First-principles data

[DFT-r2SCAN] Ti3GaC2 MAX phase: second-order elastic constant C11 = 383 GPa, second-order elastic constant C12 = 85.1 GPa, second-order elastic constant C13 = 76.3 GPa, second-order elastic constant C33 = 318 GPa, second-order elastic constant C44 = 126 GPa
[DFT-r2SCAN] NiPt3Cu2 (space group P4/mmm, tetragonal): second-order elastic constant C11 = 340 GPa, second-order elastic constant C12 = 146 GPa, second-order elastic constant C13 = 189 GPa, second-order elastic constant C33 = 249 GPa, second-order elastic constant C44 = 102 GPa, second-order elastic constant C66 = 65.2 GPa